Simulation summary

## Ba2H2O (space group Ibam, no. 72)
r2SCAN+rVV10 results
absolute value of the nuclear quadrupole coupling constant of oxygen: 0.842 MHz
highest nuclear quadrupole resonance frequency of oxygen: 0.247 MHz
V_zz at the H nucleus: 0.098 ×10²¹ V/m²
asymmetry parameter of the electric field gradient at H: 0.32
absolute value of the nuclear quadrupole coupling constant of hydrogen: 0.0068 MHz
highest nuclear quadrupole resonance frequency of hydrogen: 0.0057 MHz

## RbHIBr (space group Pm)
r2SCAN+rVV10 results
absolute value of the nuclear quadrupole coupling constant of hydrogen: 0.037 MHz
highest nuclear quadrupole resonance frequency of hydrogen: 0.028 MHz
V_zz at the I nucleus: 32.2 ×10²¹ V/m²
asymmetry parameter of the electric field gradient at I: 0.01
absolute value of the nuclear quadrupole coupling constant of iodine: 535 MHz
highest nuclear quadrupole resonance frequency of iodine: 160 MHz

## CuNbO3 (space group P21/c)
DFT-r2SCAN results
absolute value of the nuclear quadrupole coupling constant of niobium: 38.9 MHz
highest nuclear quadrupole resonance frequency of niobium: 6.07 MHz

## PdIn2Sn2 (space group I4_1/amd, no. 141)
DFT-r2SCAN results
absolute value of the nuclear quadrupole coupling constant of indium: 263 MHz
highest nuclear quadrupole resonance frequency of indium: 43.4 MHz
V_zz at the Sn nucleus: 7.37 ×10²¹ V/m²
asymmetry parameter of the electric field gradient at Sn: 0.16